DFT results

YVO4(100) (zircon type) covered by Pb(111) by r²SCAN+rVV10 (remark: this method failed a lab check: a work of adhesion's change between two substrates) -> separation work 0.42 J/m2, work of adhesion (capped at twice the metal surface energy) 0.42 J/m2, equilibrium contact angle 95 deg
cubic ZnSe(110) on tetragonal InGaAs2(112) [zincblende (110)] by r²SCAN+rVV10 -> ideal work of separation (W_sep) 1.24 J/m2, minimum distance across the interface d_min 2.42 Å, interfacial dipole energy 0.148 eV
orthorhombic Hf3AlN(001) on orthorhombic SrN6(001) by r²SCAN+rVV10 (remark: this method failed a lab check: work of separation) -> ideal work of separation (W_sep) 2.62 J/m2
cubic CdTe(110) on monoclinic LuNbO4(110) by r²SCAN+rVV10 -> ideal work of separation (W_sep) 0.429 J/m2, minimum distance across the interface d_min 2.32 Å, interfacial dipole energy 0.886 eV
cubic ZrRh3(110) on orthorhombic AlGaN2(100) [wurtzite (11-20)] by r²SCAN+rVV10 (remark: this method failed a lab check: work of separation) -> ideal work of separation (W_sep) 2.49 J/m2
tetragonal CuGaTe2(103) on rocksaline MgMoN2(10-10) by r²SCAN+rVV10 -> ideal work of separation (W_sep) 1.42 J/m2, minimum distance across the interface d_min 2.03 Å, interfacial dipole energy 1.15 eV
fcc Pt(111) on hexagonal Mg(0001) by r²SCAN+rVV10 -> ideal work of separation (W_sep) 3.85 J/m2, minimum distance across the interface d_min 2.48 Å, ΔΦ (Pt relative to Mg) 1.98 eV
tetragonal TlSe(211) on monoclinic Ga2O3(100) by r²SCAN+rVV10 -> ideal work of separation (W_sep) 0.435 J/m2, minimum distance across the interface d_min 2.59 Å, interfacial dipole energy -0.144 eV
rhombohedral Ba3As2O8(0001) on orthorhombic ScAlN2(100) [wurtzite (11-20)] by r²SCAN+rVV10 -> ideal work of separation (W_sep) 0.75 J/m2, minimum distance across the interface d_min 2.26 Å, interfacial dipole energy -2.16 eV
P63/mmc TaS2(0001) on P4/ncc Sr3SiO5(101) by r²SCAN+rVV10 (remark: this method failed a lab check: work of separation) -> ideal work of separation (W_sep) 0.91 J/m2
orthorhombic InBr(111) on TiO2(101) [I41/amd] by r²SCAN+rVV10 -> ideal work of separation (W_sep) 0.51 J/m2, minimum distance across the interface d_min 2.34 Å, interfacial dipole energy -0.53 eV
cubic HfN(100) on pyrite-type PdSb2(100) by r²SCAN+rVV10 -> ideal work of separation (W_sep) 1.66 J/m2, minimum distance across the interface d_min 2.90 Å, ΔΦ (HfN relative to PdSb2) -2.44 eV
hexagonal AlN(10-10) on rock-salt MgO(100) by r²SCAN+rVV10 -> ideal work of separation (W_sep) 1.42 J/m2, minimum distance across the interface d_min 1.86 Å, interfacial dipole energy 1.77 eV
Si-terminated Ti3SiC2(0001) (312 MAX type) covered by Al3Sc(111) by r²SCAN+rVV10 -> separation work 2.55 J/m2, work of adhesion (capped at twice the metal surface energy) 2.55 J/m2, equilibrium contact angle 45.4 deg, film–substrate separation 2.19 Å
NbB(111) (CrB type) covered by Au(001) by r²SCAN+rVV10 -> separation work 3.18 J/m2, work of adhesion (capped at twice the metal surface energy) 2.79 J/m2, equilibrium contact angle 0 deg, film–substrate separation 1.96 Å
Fm-3m TiN(100) on P42/ncm AuBr(001) by r²SCAN+rVV10 (remark: this method failed a lab check: work of separation) -> ideal work of separation (W_sep) 0.444 J/m2
tetragonal Nb4N5(001) on cubic SiC2N4(100) by r²SCAN+rVV10 (remark: this method failed a lab check: work of separation) -> ideal work of separation (W_sep) 0.95 J/m2
hexagonal MgTe(11-20) on orthorhombic La3TaO7(100) by r²SCAN+rVV10 -> ideal work of separation (W_sep) 1.25 J/m2, minimum distance across the interface d_min 1.90 Å, interfacial dipole energy 3.65 eV
Ag(111) on MoN-ended MoN(11−20) (δ-MoN structure) by r²SCAN+rVV10 -> separation work 2.12 J/m2, work of adhesion (capped at twice the metal surface energy) 2.12 J/m2, equilibrium contact angle 45 deg, film–substrate separation 2.39 Å
cubic AuZn(100) on cubic Fe(100) by r²SCAN+rVV10 -> ideal work of separation (W_sep) 3.07 J/m2, minimum distance across the interface d_min 2.49 Å, ΔΦ (AuZn relative to Fe) 0.55 eV
MAX-phase Zr2InN(0001) on α-Al4SiC4(10-10) by r²SCAN+rVV10 (remark: this method failed a lab check: work of separation) -> ideal work of separation (W_sep) 3.38 J/m2
tetragonal MoO2(100) on α-V2C(010) by r²SCAN+rVV10 -> ideal work of separation (W_sep) 3.60 J/m2, minimum distance across the interface d_min 1.79 Å, ΔΦ (MoO2 relative to V2C) 2.50 eV
tetragonal SrGa4(101) on hexagonal AuSn(10-10) by r²SCAN+rVV10 -> ideal work of separation (W_sep) 1.62 J/m2, minimum distance across the interface d_min 2.76 Å, ΔΦ (SrGa4 relative to AuSn) -2.08 eV
Hf(0001) on YVO4(110) (zircon structure) by r²SCAN+rVV10 (remark: the interface didn't stay intact; this method failed its lab check) -> separation work 2.33 J/m2, work of adhesion (capped at twice the metal surface energy) 2.33 J/m2, equilibrium contact angle 86 deg